Calculated properties

| Crystal | Space group | Case | Functional | Remark | Result |
|---|---|---|---|---|---|
| NiGe2O6 | P42/mnm, #136 | - | HSEsol | - | V/N 8.8 Å³/atom |
| LaPt2P2 | I4/mmm | - | r2SCAN | - | ratio of absorption cross-section to particle volume for a small sphere suspended in water at wavelengths of 400 to 700 nm 13 μm²/μm³; ratio of absorption cross-section to particle volume for a small sphere suspended in water at wavelengths of 700 to 1350 nm 4.9 μm²/μm³ |
| Mg4PtCu | I422, #97 | (100) facet, 6.4 Å thick film | PBEsol | doubtful | average DOS within approximately ±0.2 eV of the Fermi level 0.398 states/eV per atom |
| CuGeF6 | P-1 | - | HSE06 | - | magnetization M 0.12 Bohr magnetons per atom |
| Rb2MoBr2F4 | I4/mmm | - | r2SCAN+U+rVV10 | - | first-neighbor distance r(Mo–F) 1.94 angstrom; first-neighbor distance r(Mo–Br) 2.61 angstrom; first-neighbor distance r(Rb–F) 2.79 angstrom |
| Mn4Al9 | Fmm2, #42 | - | r2SCAN | - | V/N 14.6 Å³/atom |
| Ca3In2As4 | Pnnm | - | r2SCAN+rVV10 | - | me* 0.13 m_0 |
| Cs2KLaCl6 | P21/c, #14 | - | r2SCAN+rVV10 shifted to the HSE06 gap | - | long-wavelength limit of the optical refractive index n∞ 1.60; optical permittivity ε_opt 2.57; refractive index at 589 nm 1.62; optical birefringence (λ → ∞) 0.004; Δn(589 nm) 0.004; constringence 49 |
| LaFe2Al | Pmma | - | r2SCAN | - | per-atom electron population of the occupied Al(3p) states 2.2; occupied Al 3p band centre relative to EF -2.18 eV |
| Na2SbBr5 | C2 | - | r2SCAN+rVV10 | - | calculated lowest direct energy gap with spin–orbit effects 1.58 eV |
| Ag3CuIn2 | Pm, #6 | - | PET-OMat-S (machine-learned potential) | - | bulk elastic modulus 77 GPa |
| CaAlIrO6 | P-31c, #163 | - | r2SCAN | - | bulk elastic modulus 115 GPa |
| V2SnC | R-3m, #166 | - | r2SCAN | - | Drude plasma energy ħΩ_p 3.99 eV; Fermi velocity vF (rms) 3.74 ×10⁵ m/s; λ × ρ0 12.7 ×10⁻¹⁶ Ω m²; plasma frequency along the direction where it is lowest 2.05 eV; ħω_p (max) 4.67 eV; product of resistivity and electron mean free path along the most favourable axis 9.37 ×10⁻¹⁶ Ω m² |
| Rb2SrInSb2 | Ibam, #72 | - | r2SCAN+rVV10 | - | spectral position of the reflectivity minimum 530 nm; R at the reflectance dip 28 % |
| TaMo2Te6 | C2/m, #12 | - | r2SCAN+rVV10 | - | magnitude of the Mo quadrupole coupling constant 4.77 MHz; frequency of the uppermost Mo NQR line 1.30 MHz |
| LaNiIr2Al4 | R-3m, #166 | - | r2SCAN | - | spectral width of the indefinite-permittivity range 0.00 eV; absorptive part ε2 of the interband dielectric function averaged from 800 to 2500 nm 39 |
| K2AgNbO4 | I-4 | - | r2SCAN shifted to the HSE06 gap | - | ordinary refractive index at 589 nm 1.84; refractive index at 589 nm for light polarized along c 1.83 |
| K2HgBr2F2 | I4/mmm | - | r2SCAN+rVV10 shifted to the HSE06 gap | - | long-wavelength limit of the optical refractive index n∞ 1.75; optical permittivity ε_opt 3.05; refractive index at 589 nm 1.79; optical birefringence (λ → ∞) 0.165; Δn(589 nm) 0.188; constringence 25 |
| Pd8Ga2B | C2/m, #12 | - | r2SCAN | - | Drude plasma energy ħΩ_p 4.54 eV; Fermi velocity vF (rms) 5.60 ×10⁵ m/s; λ × ρ0 14.0 ×10⁻¹⁶ Ω m²; plasma frequency along the direction where it is lowest 4.33 eV; ħω_p (max) 4.80 eV; product of resistivity and electron mean free path along the most favourable axis 12.7 ×10⁻¹⁶ Ω m² |
| CrPS4 | C2/m, #12 | evaluated at temperature T = 300 K | r2SCAN+rVV10 | - | 50% quantile of the κL-weighted phonon frequency distribution 54 cm-1; 90% quantile of the κL-weighted phonon frequency distribution 145 cm-1 |
| PrRuSi2 | P21/m, #11 | - | r2SCAN | - | Pr 5d PDOS at EF (states/eV/Pr atom) 0.55; Ru 4d PDOS at EF (states/eV/Ru atom) 0.45; Si 3p PDOS at EF (states/eV/Si atom) 0.21 |
| SrCu4Zn4 | I4/m | - | r2SCAN | elastically unstable | density 6.65 g cm⁻³ |
| Co5Ga3 | Cmmm, #65 | - | r2SCAN | - | modulus of rigidity (G) 90.0 GPa; Young's modulus E 234 GPa; transverse contraction ratio 0.30; density 9.03 g cm⁻³; bulk modulus B 192 GPa; universal anisotropy 1.1 |
| R-3c AlF3(0001) on P4/nmm LaCuOSe(101) | - | - | r2SCAN+rVV10 | - | ideal work of separation (W_sep) 1.11 J/m2; minimum distance across the interface d_min 1.77 angstrom; dipole-induced potential shift at the interface 2.97 eV |